First-principles data

With r2SCAN+U, we obtain for MgFeF6 (P-1, triclinic) (remark: without LO-TO splitting) a highest Γ-point phonon frequency of 620 1/cm.
With r2SCAN+rVV10 with HSE06 band edges, we obtain for Cl vacancy in TaI2Cl3 (P-1) (site 2i at 0.27 0.0 0.25) (remark: further charges may be stable) an E(0/+1) - E_VBM of 1.64 eV and a donor ionization energy (0/+1) of 0.80 eV.
Calculations on InSe3 (P1, triclinic) with r2SCAN+rVV10 yield a CBM effective mass of 0.47 m0.
With r2SCAN meta-GGA, we obtain for CeFe2H6 (Cmmm, orthorhombic) a rigidity modulus of 56 GPa and a Young's modulus E of 139 GPa.
With r2SCAN+rVV10, we obtain for C15HClF10N2O2 (Cmc2_1, orthorhombic) a magnitude of e²qQ/h at the O site of 9.16 MHz, a highest O NQR frequency of 2.75 MHz, a V_zz at the N nucleus of -9.59 ×10²¹ V/m², an asymmetry parameter of the electric field gradient at N of 0.20, a magnitude of e²qQ/h at the N site of 4.74 MHz and a highest N NQR frequency of 3.79 MHz.
With r2SCAN meta-GGA, we obtain for Au2SbSe (R-3m) a 4p orbital population per Se atom (occupied states) of 4.7 and an occupied Se 4p band center relative to the Fermi level of -3.32 eV.
With TM, we obtain for CsScSTe (R3m) a volume per atom of 29.9 Å³ per atom.
With r2SCAN meta-GGA, we obtain for NiCu5Be2 (P4/mmm, tetragonal) a rigidity modulus of 65 GPa and a Young's modulus E of 173 GPa.
Calculations on (H3O)SO3F (Pnma) with r2SCAN+rVV10 yield a formation energy relative to the convex hull of 0.0 meV atom⁻¹, an energy of cohesion of 3.84 eV/atom and a D_calc of 2.23 g/cm^3.
Calculations on Ca3Sb (Pm-3m, cubic) with r2SCAN meta-GGA yield a computed energy gap of 0.00 eV.
With DSH, we obtain for Cs2UO2Cl4 (C2/m, monoclinic) a computed largest spacing between adjacent energy levels near the Fermi level of 7.053 eV and a computed E_LUMO − E_HOMO of 7.053 eV.
With r2SCAN meta-GGA, we obtain for Ba4CoI2O12 (R-3m, rhombohedral) a 2p orbital population per O atom (occupied states) of 5.1 and an O 2p-band center vs. VBM (occupied states) of -2.87 eV.
With r2SCAN+rVV10, we obtain for the (100) surface of CeTeCl (Pnma, orthorhombic) (outermost layer Te, subsurface Cl, from the bulk band edges) an E_vac − E_VBM of 5.70 eV.
Calculations on P-Cu2MoS4 with r2SCAN+rVV10 yield a V_zz at the Cu nucleus of 1.63 ×10²¹ V/m², an asymmetry parameter of the electric field gradient at Cu of 0.99, a magnitude of e²qQ/h at the Cu site of 8.68 MHz, a highest Cu NQR frequency of 4.99 MHz, a V_zz at the Mo nucleus of 2.99 ×10²¹ V/m² and an asymmetry parameter of the electric field gradient at Mo of 0.00.
Calculations on Al2AmSe4 (Cccm) with r2SCAN+rVV10 yield a mean Bader atomic volume of aluminum of 6.0 Å3, a mean Bader atomic volume of americium of 24.5 Å3 and a mean Bader atomic volume of selenium of 35.4 Å3.
Calculations on substitutional C on the P site (C_P) in CuGePS (R3m, rhombohedral) with r2SCAN with HSE06 band edges yield an acceptor ionization energy (−1/0) of 0.05 eV and an E_CBM - E(−1/0) of 0.59 eV.
Calculations on Ca3GeN (Pm-3m) with r2SCAN meta-GGA yield a rigidity modulus of 43 GPa and a Young's modulus E of 104 GPa.
With DFT-LDA, we obtain for a sheet of Hf2ZrS4Se2 (Cm) (1 layer) an E_vac − E_VBM of 6.12 eV.
Calculations on a-(HfO2)0.787(Al2O3)0.093(ZrO2)0.12 with r2SCAN with HSE06's shift (remark: a learned potential made the glass) yield a computed Tauc gap energy E_T of 5.417 eV and a refractive index at 633 nm of 2.068.
With r2SCAN + spin-orbit coupling, we obtain for p-type carriers in Na3Ir(NO2)6 (R-3m, rhombohedral) a Seebeck coefficient at 600 K and a carrier concentration of 1e+18 cm⁻³ of 781 uV/K, a Seebeck coefficient at 600 K and a carrier concentration of 1e+19 cm⁻³ of 582 uV/K, a Seebeck coefficient at 600 K and a carrier concentration of 1e+20 cm⁻³ of 384 uV/K and a Seebeck coefficient at 600 K and a carrier concentration of 1e+21 cm⁻³ of 185 uV/K.
Calculations on substitutional Cl on the O site paired with substitutional Hf on the Zr site (Cl_O–Hf_Zr) in m-ZrO2 with HSE06 hybrid DFT (remark: Cl_O–Hf_Zr(+3) has rearranged away from the named sites; the host may rearrange around Cl_O–Hf_Zr(+3)) yield an E(+1/+3) - E_VBM of 0.56 eV and an E_CBM - E(+1/+3) of 4.65 eV.
Calculations on CuPd(110)/bixbyite-type Y2O3(110) with r2SCAN+rVV10 with HSE06 band edges yield an n-type SBH of 2.83 eV.
Calculations on ZrTiC (Imma) with r2SCAN meta-GGA yield a red-green coordinate a* minus yellow-blue coordinate b* of -9.9.
With HSE06 hybrid DFT, we obtain for C22H14BrN3 (Cc, monoclinic) a computed smallest direct gap of 3.17 eV and a computed E_g^SOC of 3.16 eV.
With r2SCAN meta-GGA, we obtain for LaAgSn (P6_3/mmc, hexagonal) a shortest Ag–Sn distance of 2.76 Å and a shortest La–Ag distance of 3.45 Å.
Calculations on a film of SiC(110) [F-43m] on cubic Bi4Si3O12(110) with r2SCAN+rVV10 with HSE06 band edges yield a valence band offset (film relative to the substrate) of 1.73 eV.
With HSE06 hybrid DFT, we obtain for Mg2Ni4Si3 (Cmce, orthorhombic) a computed energy gap of 0.00 eV.
With r2SCAN+U+rVV10, we obtain for Pb5CuBr12 (C2/m) a magnetic moment at the Cu site of 0.50 μB.
Calculations on KLiPuCl5 (C2/c) with r2SCAN+U yield a Pu-projected spin moment magnitude from a calculation with spin-orbit coupling of 4.56 μB and a total spin magnetization with SOC of 4.86 μB per formula unit.
Calculations on Sb4Se3 (R-3m) with r2SCAN + spin-orbit coupling (remark: The undoped crystal's own electrons and holes change the coefficient by 10 μV/K or more up to 10¹⁹ per cm³ at 300 K, up to 10²⁰ at 600 K and up to 10²⁰ at 900 K, and the second set's often at heavier doping and lower temperature too. Those values, of which some even have their sign reversed, hang on the gap, and on giving electrons and holes the same relaxation time. r2SCAN usually makes a gap too narrow. HSE06 gives these bands a gap of 0.04 eV) yield an undoped electrical conductivity over relaxation time at 300 K of 1.6 ×10¹⁸ per Ω m s, an undoped electrical conductivity over relaxation time at 600 K of 6.8 ×10¹⁸ per Ω m s and an undoped electrical conductivity over relaxation time at 900 K of 14 ×10¹⁸ per Ω m s.
With r2SCAN meta-GGA, we obtain for the (011) surface of BaZn2O3 (Immm, orthorhombic) (outermost layer a half layer of Ba, subsurface O, from the bulk band edges) a surface electron affinity χ of 1.01 eV.
With r2SCAN meta-GGA, we obtain for Ni2CoSb (P4/mmm, tetragonal) a Re(ε) at 633 nm of 0.53 and an ε_2 at 633 nm of 21.